Simulation summary

[r²SCAN] vanadium(III) oxybromide (VOBr), 2D form, in-plane εxx = εyy = +2%: electron affinity = 5.37 eV